First-principles data

Q: What does HSE06 give for La$_8$P$_2$Te$_4$SeS [C2/m]?
A: The volume is 30.3 Å³ per atom.

Task: estimate the r2SCAN + spin-orbit coupling result for ZnPdPt2O6 [Cmmm] (remark: The undoped crystal's own electrons and holes change the coefficient by 10 μV/K or more up to 10¹⁹ per cm³ at 900 K, and the second set's often at heavier doping and lower temperature too. Those values hang on the gap, and on giving electrons and holes the same relaxation time. r2SCAN usually makes a gap too narrow. HSE06 gives these bands a gap of 2.18 eV).
Answer: undoped carriers of each sign (600 K) 3.4e+16 per cm³ and undoped carriers of each sign (900 K) 1.5e+18 per cm³

Task: estimate the r2SCAN result for Fe2CuGe2 [Pmma].
Answer: interband ε2 (3 eV) 17 and interband ε2 (5 eV) 9.2

Task: estimate the HSE06 result for SnTe [P6$_3$/mmc] (in the PbTe lattice).
Answer: density of states within about 0.2 eV of the Fermi level 0.077 states/eV per atom

Q: What does r2SCAN give for Mg$_3$MoW$_2$Rh$_6$ [Cmmm]?
A: The mean distance from Mo to its 12 nearest neighbours is 2.736 Å.

Q: What does HSE06 give for Cs$_2$SrMg$_2$S$_4$ [C2/m] (ε$_{biax}$ = +1.6% in the (001) plane)?
A: The lowest optical phonon at the zone centre (negative if imaginary) is 33.89 cm⁻¹.

Task: estimate the r2SCAN result for Ba$_2$CaZrH$_2$O$_4$ [P4/mbm].
Answer: shear modulus 55 GPa and Young's modulus 137 GPa

Task: estimate the r2SCAN shifted to the HSE06 gap result for LiBrO$_4$·H$_2$O [C2/c].
Answer: refractive index at long wavelengths 1.66, electronic permittivity 2.76, refractive index at 589 nm 1.68, birefringence at long wavelengths 0.021, birefringence at 589 nm 0.020 and Abbe number 50

Task: estimate the r2SCAN result for BaPt2Al9 [I41/amd].
Answer: mean Bader charge (Ba) 1.07 e, mean Bader charge (Pt) -4.10 e and mean Bader charge (Al) 0.79 e

Task: estimate the r2SCAN result for Sc$_3$NiPd$_2$Ga$_3$ [P-62m].
Answer: unscreened plasma energy of free electrons 3.75 eV, least unscreened plasma energy over polarisations 3.07 eV, lowest plasmon 13.14 eV, sunlight absorbed by an opaque piece 43 %, daylight through a 10 nm film 22 % and width of hyperbolic range 0.00 eV

Task: estimate the r2SCAN+rVV10 with HSE06 band edges result for P6$_3$/mmc MnTe(0001)/Pnma SrGd$_2$O$_4$(100) (remark: 4f levels left out).
Answer: valence offset (film less substrate) 0.0779 eV and conduction offset (film less substrate) -3.94 eV

Task: estimate the r2SCAN result for LiCdPdF$_6$ [P4$_2$nm].
Answer: net moment 0.11 μB per atom

Task: estimate the r2SCAN result for ZrCuAg [P-6m2].
Answer: reflectance (450 nm) 60 %, reflectance (550 nm) 61 %, reflectance (633 nm) 64 % and reflectance (650 nm) 63 %

Q: What does r2SCAN give for Ba$_8$PtP$_2$ [C2/m]?
A: The states at the Fermi level is 0.47 per eV per atom.

Q: What does r2SCAN+rVV10 give for the (104) surface of Nb6MoRu [I4/mmm]?
A: The surface energy is 3.10 J/m².

Q: What does r2SCAN give for Mg$_3$Sn$_2$O$_7$ [Cmc2$_1$]?
A: The gap slope with pressure is 45.2 meV/GPa, the calculated gap slope with log volume is -7.26 eV and the hydrostatic bulk modulus is 161 GPa.